DFT-r2SCAN predicts that YSi3 [Cmcm] has a permittivity at 633 nm (ε1) of -5.7 and a permittivity at 633 nm (ε2) of 22.

DFT-r2SCAN predicts that SrMgIn [Pnma] has a permittivity at 633 nm (ε1) of -8.8 and a permittivity at 633 nm (ε2) of 20.

DFT-r2SCAN gives SrAg8In3 [R3m] a permittivity at 633 nm (ε1) of -18 and a permittivity at 633 nm (ε2) of 18.

DFT-r2SCAN predicts that In6Ga7 [R-3m] has a permittivity at 633 nm (ε1) of -50 and a permittivity at 633 nm (ε2) of 16.